DFT results

rhombohedral Mg₆Ti₉N₁₆ (R-3m) was studied in r²SCAN, where its ρ_calc equals 4.27 g/cc, its E_hull (compound itself excluded from the hull) equals 19 meV atom⁻¹ and its atomization energy per atom equals 5.74 eV atom⁻¹.
triclinic C₁₈H₄I₄N₄S₄ (P-1) was studied in r2SCAN+D3(BJ), where its ρ_calc equals 2.783 g/cc, its ⟨dNN⟩ equals 1.414 angstrom, its a equals 6.746 angstrom, its cell parameter along the b axis equals 8.256 angstrom, its c-axis lattice parameter equals 10.42 angstrom and its average I-site bond length (first coordination sphere) equals 2.093 angstrom.
wurtzite ZnS (P63mc) was studied in r²SCAN, where its ρ_calc equals 4.13 g/cc and its atomization energy per atom equals 3.18 eV atom⁻¹. As measured, ZnS (P63mc) has a density of 4.09 g/cm³ (wurtzite 2H, X-ray density). As measured, ZnS (β, F-43m) has a cohesive energy of 3.17 eV per atom (298 K).
cubic NiGaAl (F-43m) was studied in r²SCAN, where its ρ_calc equals 5.81 g/cc, its E_hull (compound itself excluded from the hull) equals 82 meV atom⁻¹, its atomization energy per atom equals 4.09 eV atom⁻¹ and its density of states at the Fermi level equals 0.40 per eV per atom.
LaCu3FeTc3O12 (R-3) was studied in r2SCAN+U, where its ρ_calc equals 6.75 g/cc and its E_hull (compound itself excluded from the hull) equals -10 meV atom⁻¹.
Within r²SCAN, monoclinic Na₃TbHfO₅ (C2/m) is found to have a ρ_calc of 6.23 g/cc and an E_hull (compound itself excluded from the hull) of 23 meV atom⁻¹.
Within GGA-PBEsol, Hf3GaB3Sb2 (P321) is found to have a ρ_calc of 10.26 g/cc, an E_hull (compound itself excluded from the hull) of 162 meV atom⁻¹ and a density of states at the Fermi level of 0.41 per eV per atom.
hexagonal Mg₃Y₃RhSi₂ (P-62m) was studied in r²SCAN, where its ρ_calc equals 4.330 g/cc, its ⟨dNN⟩ equals 2.832 angstrom, its a equals 7.208 angstrom, its c-axis lattice parameter equals 4.250 angstrom and its mean bond length between the Rh site and its 9 nearest neighbours equals 2.818 angstrom.
rhombohedral MgBe₆C₂N₂ (R-3m) was studied in r²SCAN, where its ρ_calc equals 2.76 g/cc, its E_hull (compound itself excluded from the hull) equals 10 meV atom⁻¹ and its atomization energy per atom equals 5.18 eV atom⁻¹.
Si₀.₇₇Ca₀.₂₃O₁.₃₃N₀.₂₉ glass was studied in r2SCAN+rVV10 (remark: a learned potential made the glass), where its density d equals 2.64 g/cc.
Within r²SCAN, cubic SbRuO₃ (Pm-3m) is found to have a ρ_calc of 7.399 g/cc, a ⟨dNN⟩ of 2.129 angstrom, an a of 3.932 angstrom and a mean bond length between the Sb site and its 12 nearest neighbours of 2.780 angstrom.
Within r²SCAN, tetragonal ScBeSi (P4/nmm) is found to have a ρ_calc of 3.08 g/cc, an E_hull (compound itself excluded from the hull) of 109 meV atom⁻¹, an atomization energy per atom of 4.68 eV atom⁻¹ and a density of states at the Fermi level of 0.60 per eV per atom.
Within r2SCAN+rVV10, Ta₂O₅-TiO₂-TeO₂ glass (molar ratio 21.2:8.5:70.3) (remark: a learned potential made the glass) is found to have a density d of 6.11 g/cc.
ZnO-SnO₂ glass (27 mol% SnO₂, balance ZnO) was studied in r2SCAN+rVV10 (remark: a learned potential made the glass), where its volumetric mass density equals 5.977 g/cc, its Young's modulus (Y) equals 102.968 GPa, its average coordination number of the cations equals 4.692, its average bond length d_avg equals 2.018 angstrom and its energy of formation equals -1.619 eV atom⁻¹.
Ta₂O₅-HfO₂ glass (molar ratio 37.9:62.1) was studied in r2SCAN+rVV10 (remark: a learned potential made the glass), where its volumetric mass density equals 8.317 g/cc, its Young's modulus (Y) equals 112.624 GPa, its average coordination number of the cations equals 5.956, its average bond length d_avg equals 2.026 angstrom and its energy of formation equals -3.315 eV atom⁻¹.
Ti6Fe3CoZn2 (I4mm) was studied in r²SCAN (remark: doubtful), where its ρ_calc equals 6.356 g/cc, its ⟨dNN⟩ equals 2.593 angstrom, its a equals 4.294 angstrom, its c-axis lattice parameter equals 18.26 angstrom, its avg. distance from Fe to its 8 NNs equals 2.591 angstrom and its avg. distance from Co to its 8 NNs equals 2.597 angstrom.
Within r²SCAN, amorphous Ni45P23Si18Cu14 (remark: a learned potential made the glass) is found to have a density d of 6.45 g/cc.
monoclinic SrCuZnF₇ (C2/c) was studied in r²SCAN, where its ρ_calc equals 4.81 g/cc and its atomization energy per atom equals 4.03 eV atom⁻¹.
Within r²SCAN, orthorhombic MoGaB (Cmcm) is found to have a ρ_calc of 8.42 g/cc, an E_hull (compound itself excluded from the hull) of 43 meV atom⁻¹, an atomization energy per atom of 5.20 eV atom⁻¹ and a density of states at the Fermi level of 0.23 per eV per atom.
Ge₄₄Se₃₆Sb₂₀ glass was studied in r2SCAN+rVV10 (remark: a learned potential made the glass), where its density d equals 5.13 g/cc.
Within r²SCAN, tetragonal Li₂ThPt₂ (I4/mmm) is found to have a ρ_calc of 11.10 g/cc, an E_hull (compound itself excluded from the hull) of 41 meV atom⁻¹, an atomization energy per atom of 4.95 eV atom⁻¹ and a density of states at the Fermi level of 0.44 per eV per atom.
KSr7As3Te3 (R3) was studied in r2SCAN+rVV10, where its ρ_calc equals 4.61 g/cc, its E_hull (compound itself excluded from the hull) equals -1 meV atom⁻¹ and its atomization energy per atom equals 3.82 eV atom⁻¹.
V6C5 (P-1) (no spin) was studied in r²SCAN, where its ρ_calc equals 5.74 g/cc, its atomization energy per atom equals 6.63 eV atom⁻¹ and its density of states at the Fermi level equals 0.507 per eV per atom.
Sb₄₉Te₃₂Ge₁₉ glass was studied in r2SCAN+rVV10 (remark: a learned potential made the glass), where its density d equals 5.94 g/cc.